{"formula": "FeO2", "sg": "I-42d", "xc": "r2SCAN+U", "total spin moment [μB per formula unit]": 0.00}
{"formula": "orthorhombic BaCdCr4O8", "sg": "#44", "xc": "PBE+U", "remark": "another spin order may be lower", "total spin moment [μB per formula unit]": 12.00}
{"formula": "orthorhombic LaNiH3", "sg": "#63", "xc": "DFT (r2SCAN)", "total spin moment [μB per formula unit]": 0.86}
{"formula": "tetragonal NaTaO3", "sg": "P4/mbm", "xc": "DFT (r2SCAN)", "total spin moment [μB per formula unit]": 0.00}
{"formula": "tetragonal Cs4Ba2As2Te", "sg": "#139", "xc": "DFT-PBE", "total spin moment [μB per formula unit]": 0.00}
{"formula": "orthorhombic CsTi3O6", "sg": "#71", "xc": "DFT (r2SCAN)", "remark": "the magnetic order is undecided", "total spin moment [μB per formula unit]": 1.0}
{"formula": "trigonal Mn2Rh3Ge", "sg": "#164", "xc": "hybrid DFT (HSE06)", "total spin moment [μB per formula unit]": 9.46}
{"formula": "orthorhombic BaLaSmCuO5", "sg": "#65", "xc": "r2SCAN+U", "remark": "4f moments left out; the magnetic order is undecided", "total spin moment [μB per formula unit]": 1.00}
{"formula": "cubic Mn8V3FeAl4", "sg": "#221", "xc": "mBEEF", "remark": "doubtful; another spin order may be lower", "total spin moment [μB per formula unit]": 17.15}
{"formula": "LiAgCr2O4", "sg": "P-3m1", "xc": "DFT (r2SCAN)", "total spin moment [μB per formula unit]": 0.00}
{"formula": "perovskite KCuF3", "sg": "#140", "xc": "r2SCAN+D4", "remark": "in its own antiferromagnetic order", "total spin moment [μB per formula unit]": 0.00}
{"formula": "tetragonal Cu2HgO4", "sg": "#88", "xc": "DFT (r2SCAN)", "total spin moment [μB per formula unit]": 0.00}
{"formula": "hexagonal HfRuP", "xc": "DFT (r2SCAN)", "total spin moment [μB per formula unit]": 0.00}
{"formula": "rhombohedral K2Mn3Br8", "sg": "#166", "xc": "r2SCAN+U+rVV10", "remark": "the magnetic order is undecided", "total spin moment [μB per formula unit]": 15.00}
{"formula": "rhombohedral Pd3Hg2O2", "sg": "#166", "xc": "DFT (r2SCAN)", "total spin moment [μB per formula unit]": 0.00}
{"formula": "tetragonal PtBeZn", "sg": "#129", "xc": "DFT (r2SCAN)", "total spin moment [μB per formula unit]": 0.00}
{"formula": "monoclinic Pr2Co2Al", "sg": "#15", "xc": "DFT (r2SCAN)", "remark": "4f moments left out", "total spin moment [μB per formula unit]": 0.00}
{"formula": "monoclinic LiBa24N8F23", "sg": "#8", "xc": "r2SCANh", "remark": "the magnetic order is undecided", "total spin moment [μB per formula unit]": 2.00}
{"formula": "orthorhombic LuSCl", "sg": "#59", "xc": "DFT (r2SCAN)", "total spin moment [μB per formula unit]": 0.00}
{"formula": "rhombohedral Rb2KMoO3F3", "sg": "#146", "xc": "DFT (r2SCAN)", "total spin moment [μB per formula unit]": 0.00}
{"formula": "wurtzite-stannite Ag2ZnGeS4", "xc": "r2SCAN+rVV10", "total spin moment [μB per formula unit]": 0.00}
{"formula": "tetragonal MnCu5As", "sg": "#123", "xc": "DFT (r2SCAN)", "remark": "another spin order may be lower", "total spin moment [μB per formula unit]": 4.50}
{"formula": "cubic Ag2MoO4", "xc": "DFT (r2SCAN)", "total spin moment [μB per formula unit]": 0.00}
{"formula": "Co2Pt2Ni5", "sg": "C2/m", "xc": "hybrid DFT (HSE06)", "total spin moment [μB per formula unit]": 9.20}
{"formula": "tetragonal AgHg2GaS4", "sg": "#121", "xc": "DFT (r2SCAN)", "total spin moment [μB per formula unit]": 0.00}
{"formula": "monoclinic Al3Si", "sg": "#11", "xc": "DFT (r2SCAN)", "total spin moment [μB per formula unit]": 0.00}
{"formula": "orthorhombic ScSeBr", "sg": "#59", "xc": "rev-vdW-DF2", "total spin moment [μB per formula unit]": 0.00}
{"formula": "tetragonal Na2BaSnTe4", "sg": "#121", "xc": "r2SCAN+rVV10", "total spin moment [μB per formula unit]": 0.00}
{"formula": "triclinic AgNpH2Cl8", "sg": "#2", "xc": "r2SCAN+rVV10", "total spin moment [μB per formula unit]": 0.00}
{"formula": "Ni3TeO6", "sg": "R3", "xc": "r2SCAN+U", "total spin moment [μB per formula unit]": 0.00}
{"formula": "orthorhombic Ni4BeSi", "sg": "#31", "xc": "DFT (r2SCAN)", "total spin moment [μB per formula unit]": 0.00}
{"formula": "CeCoIn5", "sg": "P4/mmm", "xc": "DFT (r2SCAN)", "total spin moment [μB per formula unit]": 0.00}